1. rutile HfO2 in P4_2/mnm: WC volume of the unit cell (Z = 2) 75.25 Å³
2. orthorhombic perovskite TbFeO3: revPBE volume of the unit cell (20 atoms) 235.4 Å³
3. CrFe2Rh in I4/mmm: DFT-r2SCAN volume of the unit cell (8 atoms) 103.8 Å³
4. Ag2GaBTe4 in I-4: PBEsol+D3 volume of the unit cell 423.3 Å³, number of formula units Z 2